DFT results

| Crystal | Space group | Theory | Remark | Result |
|---|---|---|---|---|
| FeNi3Rh | Cmcm | DFT-r2SCAN | - | net moment 6.12 μB/formula unit |
| (NO2)8Tc(AsF6)7F6 | P1 | r2SCAN+rVV10 | the magnetic order is undecided | total magnetic moment 2.00 μB/formula unit |
| LiFeI4 | I-4 | DFT-PBEsol | - | total magnetic moment per formula unit 0.00 μB |
| Zr(OH)2S | P4mm | r2SCAN+rVV10 | - | net magnetic moment 0.00 μB per formula unit |
| V3As2 | P4/m | rSCAN | doubtful | magnetic moment 2.64 μB/formula unit |
| Sc2ZnB6 | R-3m | DFT-r2SCAN | - | magnetic moment per formula unit 0.00 μB |
| GdAl2 | P63/mmc | DFT-PBE | - | total magnetic moment 7.35 μB/formula unit |
| SbTeS | C2/m | r2SCAN+rVV10 | - | magnetic moment per formula unit 0.00 μB |
| Ag2PbO2 | C2/c | DFT-r2SCAN | - | magnetic moment per formula unit 0.00 μB |
| CsZr4O4(AsO4)3 | P-42m | DFT-r2SCAN | - | magnetic moment 0.00 μB/formula unit |
| LaCrGe3 | P63/mmc | DFT-r2SCAN | other calculations of this phase find no net moment | total magnetic moment 1.57 μB/formula unit |
| RbAgNb4P2S20 | P1 | HSEsol | - | net magnetic moment per f.u. 0.00 μ_B |
| CaY2Te3 | Immm | r2SCAN+rVV10 | - | total magnetic moment per formula unit 0.00 μB |
| YCrF6 | R-3 | PBEsol+SOC | other calculations of this phase find no net moment | total spin moment 3.00 μB per formula unit |
| Ca2CuTeO6 | P-1 | r2SCAN+U | - | magnetic moment per formula unit 0.00 μB |
| DyNiSb | F-43m | DFT-PBEsol | other calculations of this phase find no net moment | net magnetic moment 4.95 μB/formula unit |